Crystal; Symmetry; Theory; Result
Zr₅MoN₆; P6̄m2; SevenNet-l3i5 (machine-learned potential); "volume of the conventional unit cell 142.9 Å³; number of formula units Z 1"
MnCoPtNi; Pmm2; PBEsol; "unit-cell volume 48.42 Å³; number of formula units Z 1"
CaPbSnHfO₆; Pmm2; PBE; "cell volume 140.8 Å³; number of atoms in the cell 10; volume per atom 14.08 Å³"
CuZnBi; F4̄3m; LDA; "cell volume V 231.6 Å³; number of formula units Z 4"